Calculated properties

orpiment (As2S3), As-on-S antisite / r²SCAN+rVV10, against HSE06's band edges / donor ionization energy ΔE_D from the conduction band edge: 1.97 eV / acceptor transition level relative to the valence band maximum: 1.37 eV / min(E_T − E_V, E_C − E_T) for the deepest defect level: 1.35 eV / defect emission peak energy: 1.13 eV / classical capture barrier: 1.29 eV
La3Sb5O12 (space group I-43m, no. 217), Ca atom occupying a Sb lattice site / r²SCAN, against HSE06's band edges / donor ionization energy ΔE_D from the conduction band edge: 2.98 eV / acceptor transition level relative to the valence band maximum: 1.33 eV
Ti2TaO2N3 (space group Cmcm, no. 63), Al atom occupying a Ti lattice site / r²SCAN, against HSE06's band edges / donor ionization energy ΔE_D from the conduction band edge: 1.51 eV / Al acceptor level above the valence band maximum: 0.71 eV / min(E_T − E_V, E_C − E_T) for the deepest defect level: 0.71 eV
Al2Sn(BO3)2F2 (space group I41/amd), interstitial H / r²SCAN, against HSE06's band edges / donor ionization energy ΔE_D from the conduction band edge: 2.59 eV / min(E_T − E_V, E_C − E_T) for the deepest defect level: 2.59 eV / acceptor transition level relative to the valence band maximum: 2.74 eV / E_f(H_i⁺, E_F = E_VBM): -0.66 eV